Computed values

At the r2SCAN+U level, BiMnO4 in Cmmm shows a volume of the conventional unit cell of 143.9 Å³ and a number of formula units Z of 2.

According to PET-MAD-S 1.6 (machine-learned potential), rhombohedral Y2In5N7 (yttrium indium nitride) in R-3m, rhombohedral has a volume of the conventional unit cell (hexagonal axes, 42 atoms) of 549.7 Å³.

According to MACE-MPA-0 (machine-learned potential), monoclinic intermetallic RuPt5Al6 in C2/m, monoclinic has a volume of the conventional unit cell (24 atoms) of 345.0 Å³.

At the r2SCAN+rVV10 level, trigonal Zr2NBr2 in P-3m1, trigonal shows a volume of the conventional unit cell of 97.95 Å³ and a number of atoms in the cell of 5.

At the MACE-MPA-0 (machine-learned potential) level, InGa3As3Sb in Amm2 shows a volume of the conventional unit cell (16 atoms) of 427.1 Å³.

According to DFT (r2SCAN), PbOs2O4N2 in C2/m has a volume of the conventional unit cell (Z = 2) of 247.1 Å³.

At the PBEsol+D3(BJ) level, trigonal Ga3PBiSb in P3m1, trigonal shows a volume of the conventional unit cell (6 atoms) of 155.3 Å³.

At the DFT (r2SCAN) level, orthorhombic K2Am2Ti3O10 (potassium americium titanium oxide) in Fmm2, orthorhombic shows a volume of the conventional unit cell (Z = 4) of 881.3 Å³.

According to DFT (r2SCAN), WRu2Al in P4/mmm has a volume of the conventional unit cell of 56.00 Å³, a number of atoms in the cell of 4 and a volume per atom of 14.00 Å³.

At the r2SCAN+SOC level, Hf6C in P-31m shows a volume of the conventional unit cell of 140.7 Å³, a number of formula units Z of 1 and a volume per atom of 20.10 Å³.

At the vdW-DF-cx level, tetragonal CuZrP2 (copper zirconium phosphide) in P4/nmm, tetragonal shows a volume of the conventional unit cell (Z = 2) of 118.6 Å³ and a volume per atom of 14.83 Å³.

According to r2SCAN+rVV10, orthorhombic KCdCl3 (potassium cadmium chloride) in Pnma, orthorhombic has a volume of the conventional unit cell of 501.0 Å³, a number of formula units Z of 4 and a volume per atom of 25.05 Å³.

At the DFT (r2SCAN) level, monoclinic NiGe (nickel germanide) in C2/m, monoclinic shows a volume of the conventional unit cell (Z = 8) of 212.1 Å³.

According to r2SCAN+rVV10, tetragonal Ti2Na2Sb2O in I4/mmm, tetragonal has a volume of the conventional unit cell (Z = 2) of 282.9 Å³ and a volume per atom of 20.21 Å³.

According to DFT (r2SCAN), Ba3PaO6 in R-3 has a volume of the conventional unit cell (hexagonal axes) of 1238 Å³, a number of atoms in the cell of 60 and a volume per atom of 20.63 Å³.

According to DFT (r2SCAN), CdPbSeTe in P3m1 has a volume of the conventional unit cell (8 atoms) of 295.3 Å³.

At the hybrid DFT (HSE06) level, monoclinic Ti3Sn5O16 (titanium tin oxide) in C2, monoclinic shows a volume of the conventional unit cell of 538.8 Å³ and a number of formula units Z of 2.

According to DFT (r2SCAN), hexagonal intermetallic Y3FeNi2Al3 in P-62m, hexagonal has a volume of the conventional unit cell (9 atoms) of 165.6 Å³.

According to DFT (r2SCAN), monoclinic Ge8Cd2SeS5Te4 in Cm, monoclinic has a volume of the conventional unit cell of 972.3 Å³ and a number of formula units Z of 2.

According to r2SCAN+rVV10, GdCBr in C2/m has a volume of the conventional unit cell (Z = 4) of 265.1 Å³.

At the MACE-MPA-0 (machine-learned potential) level, orthorhombic intermetallic CoCu in Pmm2, orthorhombic shows a volume of the conventional unit cell (6 atoms) of 68.60 Å³.

According to DFT (r2SCAN), Mg2RhGa in Fm-3m has a volume of the conventional unit cell of 255.0 Å³, a number of formula units Z of 4 and a volume per atom of 15.94 Å³.

According to DFT (r2SCAN), monoclinic Sn3O4 (tin oxide) in C2/c, monoclinic has a volume of the conventional unit cell (Z = 4) of 496.2 Å³ and a volume per atom of 17.72 Å³.

At the DFT (r2SCAN) level, Na2HgSiS4 in I-4 shows a volume of the conventional unit cell (16 atoms) of 389.4 Å³.

At the DFT-LDA level, CsBiF4 in R-3m shows a volume of the conventional unit cell (hexagonal axes, 18 atoms) of 332.7 Å³.

At the DFT (r2SCAN) level, orthorhombic Zr4Ga3Ge (zirconium gallium germanide) in Pmm2, orthorhombic shows a volume of the conventional unit cell of 152.6 Å³ and a number of atoms in the cell of 8.

According to r2SCAN+rVV10, triclinic Sn15Zn16CuSb16As16 in P1, triclinic has a volume of the conventional unit cell (64 atoms) of 1761 Å³.

According to revPBE, B1 NbC has a volume of the conventional unit cell (Z = 4) of 91.37 Å³.

At the r2SCAN+U level, tetragonal Ti4Cu4La4Ba4O23 in P4/mmm, tetragonal shows a volume of the conventional unit cell (39 atoms) of 491.4 Å³.

At the CHGNet 0.3.0 (machine-learned potential) level, TaAl5 in P6322 shows a volume of the conventional unit cell (Z = 2) of 193.9 Å³.

According to DFT (r2SCAN), CaGeN2 in P41212 has a volume of the conventional unit cell (Z = 4) of 216.3 Å³ and a volume per atom of 13.52 Å³.

At the GFN1-xTB (tight binding) level, orthorhombic SiGe in Pmma, orthorhombic shows a volume of the conventional unit cell of 92.40 Å³ and a number of atoms in the cell of 4.